formula & space group & system & functional & remark & result \\
\hline
RuCuO4 & P21/c & - & r²SCAN+U & - & mean Bader basin volume (Cu) 8.8 Å³; mean Bader basin volume (Ru) 9.4 Å³; mean Bader basin volume (O) 11.0 Å³ \\
InAu2Ca & P63/mmc & (10-10) slab, 4.1 Å slab & optB88-vdW & - & density of states within about 0.2 eV of the Fermi level 0.383 states/eV per atom \\
CaBaGe & P4/nmm & 300 K & DFT-r2SCAN & - & lattice thermal conductivity within one 100 nm grain (a) 1.7 W/(m K); lattice thermal conductivity within one 100 nm grain (b) 1.7 W/(m K); lattice thermal conductivity within one 100 nm grain (c) 0.81 W/(m K) \\
orthorhombic NiB (010)/orthorhombic BaTiO3 (100) interface & - & - & r²SCAN+rVV10 & this method failed a lab check: work of separation & work of separation 2.01 J/m² \\
hexagonal boron nitride & - & atomically thin sheet, 1-layer-thick film & r²SCAN+rVV10 & - & cleavage energy 0.36 J/m² \\
magnesium boron nitride (Mg3BN3) & P63/mmc & +1.6% (10-10) biaxial strain, out-of-plane dimension fixed & DFT-r2SCAN & - & calculated band gap 1.81 eV \\
anti-La2O3-type Mg3Sb2 & - & - & HSE06 + SOC & - & undoped conductivity over relaxation time (300 K) 0.00021 ×10¹⁸ per Ω m s; undoped conductivity over relaxation time (600 K) 0.066 ×10¹⁸ per Ω m s; undoped conductivity over relaxation time (900 K) 0.58 ×10¹⁸ per Ω m s \\
Li2KAs & Pmmn & (1 0 0) slab, 8.9 Å slab & MS2 & - & surface electron affinity 2.35 eV \\
Zn3CuSc & P21/m & - & DFT-r2SCAN & - & states at the Fermi level 0.38 per eV per atom \\
AgScSe2 & P-3m1 & - & DFT-PBEsol & without LO-TO splitting & highest zone-center phonon frequency 260 cm⁻¹ \\
RhFeLa2Si2 & P-4m2 & - & DFT-r2SCAN & The state that began with all its spins parallel has lost its moments, and lies 21 meV per spin above this order in r2SCAN, which is far less than parallel spins do in the model. So its spins don't follow the model, and none of these values can be relied on & mean spins with what they induce (Fe) 1.94 μB \\
4M-yttrium fluoroselenide & - & holes & HSE06 + SOC & - & Seebeck coefficient at 300 K (doping 1e+18 per cm³) 456 μV/K; Seebeck coefficient at 300 K (doping 1e+19 per cm³) 263 μV/K; Seebeck coefficient at 300 K (doping 1e+20 per cm³) 99 μV/K; Seebeck coefficient at 300 K (doping 1e+21 per cm³) 24 μV/K \\
bismuth silicon oxide (Bi12SiO20) & I23 & Ni_Bi center & r²SCAN with HSE06 band edges & - & transition level above valence band (-2/-3) 3.22 eV \\
interface of CaZr0.25Sn0.75O3 with SrTiO3 (substrate: SrTiO3(001)) & - & - & a dielectric-dependent hybrid + SOC & this method failed a lab check: barrier for electrons & electron barrier from the first layer into the second -1.528 eV \\
Cd2OSe & I-42d & O_i center & r²SCAN with HSE06 band edges & - & zero phonon line (electron capture at charge +1) 0.54 eV; relaxation energy (electron capture at charge +1) 0.47 eV; mean phonon energy (electron capture at charge +1) 45 meV; classical barrier to nonradiative capture (electron capture at charge +1) 0.00 eV \\
MnLaO4 & I41/amd & 300 K & r²SCAN+U & - & lattice thermal conductivity within one 100 nm grain (a) 4.9 W/(m K); lattice thermal conductivity within one 100 nm grain (b) 4.9 W/(m K); lattice thermal conductivity within one 100 nm grain (c) 6.8 W/(m K) \\
ilmenite-type cadmium metagermanate & - & Vac_O⁰ center, O-rich limit & DFT-r2SCAN & - & unrelaxed formation energy 4.74 eV; change of net moment 0.0 μB \\
Ni6FeMo & P4/mmm & - & DFT-r2SCAN & - & unscreened plasma energy of free electrons 3.04 eV; least unscreened plasma energy over polarisations 2.90 eV; plasmonic quality −ε1/ε2 at 633 nm 0.23; sunlight absorbed by an opaque piece 33 %; daylight through a 10 nm film 11 %; width of hyperbolic range 0.00 eV \\
Ba3PtO5 & P4/mbm & - & DFT-r2SCAN & - & states at the Fermi level 0.74 per eV per atom \\
Ti3SiO8 & P-421m & - & r²SCAN+U & - & calculated least direct gap 2.20 eV \\
bromapatite (Ca5P3O12Br) & - & 300 K & DFT-r2SCAN & - & cubic forces at classical thermal displacements percent of harmonic 14; four phonon percent of heat carrying phonons scattering 25; tunnelling percent of conductivity 42 \\
V3Ta2Ge & R-3m & - & DFT-r2SCAN & - & electrons per atom (filled shells, Ge 4p) 3.1; band centre from the Fermi level (filled shells, Ge 4p) -3.87 eV \\
brownmillerite-type dicalcium aluminate & - & - & r²SCAN0 & - & calculated widest gap near the Fermi level 6.529 eV; calculated gap between filled and empty levels 6.529 eV \\
Np3AgTl2S8 & Cm & - & r²SCAN+rVV10 & - & field gradient Vzz (Ag) -1.97 ×10²¹ V/m²; field gradient's asymmetry (Ag) 0.33 \\
cubic CdTe (110)/rhombohedral RbSmS2 (10-14) interface & - & - & r²SCAN+rVV10 & - & work of separation 0.388 J/m²; shortest distance across 2.58 Å; interface dipole 1.04 eV \\
CoNi5Se8 & F-43m & - & DFT-r2SCAN & - & magnetisation 0.011 T; spin polarisation at Fermi level -54 % \\
CaCs6S4 & P63mc & 300 K & r²SCAN+rVV10 & - & median free path (heat carriers) 28 nm; median speed (heat carriers) 1.3 km/s; median lifetime (heat carriers) 15 ps \\
Th3CmO8 & R-3m & - & DFT-r2SCAN & - & states at the Fermi level per eV per atom of its element (Th 6d) 0.007; states at the Fermi level per eV per atom of its element (Th 5f) 0.010; states at the Fermi level per eV per atom of its element (Cm 6d) 0.028; states at the Fermi level per eV per atom of its element (Cm 5f) 0.65; states at the Fermi level per eV per atom of its element (O 2p) 0.12 \\
UPtBaO6 & P-31c & - & DFT-r2SCAN & - & energy above hull 76 meV/atom; cohesive energy 5.79 eV/atom; density 7.44 g/cm³; formation energy with spin-orbit coupling -2.468 eV/atom \\
CaNi2O9P2 & Pnma & - & r²SCAN+U & - & electrons per atom (filled shells, Ni 3d) 8.0; band centre from the Fermi level (filled shells, Ni 3d) -3.31 eV; electrons per atom (filled shells, P 3p) 1.0; band centre from the Fermi level (filled shells, P 3p) -5.49 eV; electrons per atom (filled shells, O 2p) 5.0; band centre from the Fermi level (filled shells, O 2p) -3.29 eV \\
PbSi6C3 & R3m & - & r²SCAN+rVV10 & - & volume 14.9 Å³ per atom \\
AlInO3 & P63/mmc & F_O center, Wyckoff position 4f (1/3, 2/3, 0.09) & DFT-HSE06 & - & transition level above valence band (+1/0) 4.01 eV; transition level below conduction band (+1/0) 0.04 eV \\